Mn3GaC (Pm-3m) by r2SCAN => partial DOS of Mn 3d states at EF per eV and Mn atom 0.58, partial DOS of Ga 4s states at EF per eV and Ga atom 0.028, partial DOS of Ga 4p states at EF per eV and Ga atom 0.18, partial DOS of C 2p states at EF per eV and C atom 0.17
CaAu6Zn6 (P6/mmm) by r2SCAN => partial DOS of Ca 3d states at EF per eV and Ca atom 0.42, partial DOS of Au 5d states at EF per eV and Au atom 0.056, partial DOS of Zn 3d states at EF per eV and Zn atom 0.007